formula, symmetry, theory, result
LiNbO3-type LiTaO₃, -, DFT (PBE), "unit cell volume (hexagonal axes, Z = 6) 327.7 Å³; volume per atom 10.92 Å³"
Mn₃Si, #225, MACE-MPA-0 (machine-learned potential), conventional cell volume 174.1 Å³; number of formula units Z 4; volume per atom 10.88 Å³
Al₃BAs₄, #38, r2SCAN meta-GGA, volume of the conventional unit cell 329.1 Å³; number of atoms in the cell 16; volume per atom 20.57 Å³
Zr₄C₃P, #166, DFT (PBEsol), volume of the conventional unit cell (hexagonal axes) 335.2 Å³; number of formula units Z 3; volume per atom 13.97 Å³
NaMgF₃, #62, OFR2, cell volume V (Z = 4) 220.6 Å³; volume per atom 11.03 Å³
Pd₅Te₂, #12, DFT (PBEsol), cell volume V 474.6 Å³; number of formula units Z 4
Ag12Sn3Au, Fmm2, r2SCAN meta-GGA, cell volume (Z = 4) 1179 Å³
Na₄GaBr₅, #87, PET-OMat-S (machine-learned potential), unit cell volume (20 atoms) 570.9 Å³